Calculated properties

Ag2GeTe3 (Cc), (010) surface, ending in Te over GeTe
functional: r²SCAN+rVV10
calculated surface band gap: 0.18 eV

K2NiF4-type barium orthostannate, (001) facet, O termination above Ba
functional: DFT-r2SCAN
calculated surface band gap: 3.10 eV